Simulation summary

Q: What does DFT-r2SCAN give for tetragonal CoMnCaC2 [I-4m2, no. 119]?
A: The permittivity at 633 nm (ε1) is 2.6 and the permittivity at 633 nm (ε2) is 12.